First-principles data

GaZnSc4 (P2_1/m) | DFT-r2SCAN | Sc 3d projected DOS at the Fermi level (states/eV per Sc atom): 1.00 | Zn 3d projected DOS at the Fermi level (states/eV per Zn atom): 0.023 | Ga 4s projected DOS at the Fermi level (states/eV per Ga atom): 0.016 | Ga 4p projected DOS at the Fermi level (states/eV per Ga atom): 0.17
ZnRh5Fe2 (I4/mmm) | DFT-r2SCAN | Fe 3d projected DOS at the Fermi level (states/eV per Fe atom): 0.47 | Rh 4d projected DOS at the Fermi level (states/eV per Rh atom): 0.73 | Zn 3d projected DOS at the Fermi level (states/eV per Zn atom): 0.021
Ba2PtGa (R3m) | r²SCAN+rVV10 | Ba 5d projected DOS at the Fermi level (states/eV per Ba atom): 0.80 | Pt 5d projected DOS at the Fermi level (states/eV per Pt atom): 0.29 | Ga 4s projected DOS at the Fermi level (states/eV per Ga atom): 0.063 | Ga 4p projected DOS at the Fermi level (states/eV per Ga atom): 0.77
AgCu5La (Pnma) | DFT-r2SCAN | La 5d projected DOS at the Fermi level (states/eV per La atom): 0.91 | La 4f projected DOS at the Fermi level (states/eV per La atom): 0.12 | Cu 3d projected DOS at the Fermi level (states/eV per Cu atom): 0.11 | Ag 4d projected DOS at the Fermi level (states/eV per Ag atom): 0.037
AgFe4Nb (F-43m) | DFT-r2SCAN | Nb 4d projected DOS at the Fermi level (states/eV per Nb atom): 0.96 | Fe 3d projected DOS at the Fermi level (states/eV per Fe atom): 1.03 | Ag 4d projected DOS at the Fermi level (states/eV per Ag atom): 0.13
Ga3PtSc2YGe2 (Amm2) | DFT-r2SCAN | Ge 4p projected DOS at the Fermi level (states/eV per Ge atom): 0.15
YMnGe3 (P63/mmc) | DFT-r2SCAN | Y 4d projected DOS at the Fermi level (states/eV per Y atom): 0.42 | Mn 3d projected DOS at the Fermi level (states/eV per Mn atom): 0.54 | Ge 4s projected DOS at the Fermi level (states/eV per Ge atom): 0.085 | Ge 4p projected DOS at the Fermi level (states/eV per Ge atom): 0.23
NaCs2GeSb2 (Ibam) | r²SCAN+rVV10 | Ge 4s projected DOS at the Fermi level (states/eV per Ge atom): 0.30 | Ge 4p projected DOS at the Fermi level (states/eV per Ge atom): 0.068 | Sb 5s projected DOS at the Fermi level (states/eV per Sb atom): 0.004 | Sb 5p projected DOS at the Fermi level (states/eV per Sb atom): 0.46
PtNbZr2 (P4/mmm) | DFT-r2SCAN | Zr 4d projected DOS at the Fermi level (states/eV per Zr atom): 0.64 | Nb 4d projected DOS at the Fermi level (states/eV per Nb atom): 1.38 | Pt 5d projected DOS at the Fermi level (states/eV per Pt atom): 0.22
V2MnNa2Se6 (C2/m) | DFT-r2SCAN | Mn 3d projected DOS at the Fermi level (states/eV per Mn atom): 0.027 | V 3d projected DOS at the Fermi level (states/eV per V atom): 0.39 | Se 4p projected DOS at the Fermi level (states/eV per Se atom): 0.091
La2Pd6B (R-3m) | DFT-r2SCAN | La 5d projected DOS at the Fermi level (states/eV per La atom): 0.18 | La 4f projected DOS at the Fermi level (states/eV per La atom): 0.037 | Pd 4d projected DOS at the Fermi level (states/eV per Pd atom): 0.13 | B 2p projected DOS at the Fermi level (states/eV per B atom): 0.53
ScNi2RhB (P4/mmm) | DFT-r2SCAN | Sc 3d projected DOS at the Fermi level (states/eV per Sc atom): 0.33 | Ni 3d projected DOS at the Fermi level (states/eV per Ni atom): 0.67 | Rh 4d projected DOS at the Fermi level (states/eV per Rh atom): 0.49 | B 2p projected DOS at the Fermi level (states/eV per B atom): 0.50
Ca2Ni3RhGe4 (P-4m2) | DFT-r2SCAN | Ca 3d projected DOS at the Fermi level (states/eV per Ca atom): 0.31 | Ni 3d projected DOS at the Fermi level (states/eV per Ni atom): 0.43 | Rh 4d projected DOS at the Fermi level (states/eV per Rh atom): 0.50 | Ge 4s projected DOS at the Fermi level (states/eV per Ge atom): 0.025 | Ge 4p projected DOS at the Fermi level (states/eV per Ge atom): 0.35
Sc2MgNi2 (Immm) | DFT-r2SCAN | Sc 3d projected DOS at the Fermi level (states/eV per Sc atom): 0.92 | Ni 3d projected DOS at the Fermi level (states/eV per Ni atom): 0.32
Sn6Ti5Hf5 (Amm2) | DFT-r2SCAN | Hf 5d projected DOS at the Fermi level (states/eV per Hf atom): 0.59 | Ti 3d projected DOS at the Fermi level (states/eV per Ti atom): 1.08 | Sn 5s projected DOS at the Fermi level (states/eV per Sn atom): 0.006 | Sn 5p projected DOS at the Fermi level (states/eV per Sn atom): 0.068
Co7Sc2 (C2/m) | DFT-r2SCAN | Sc 3d projected DOS at the Fermi level (states/eV per Sc atom): 0.55 | Co 3d projected DOS at the Fermi level (states/eV per Co atom): 0.85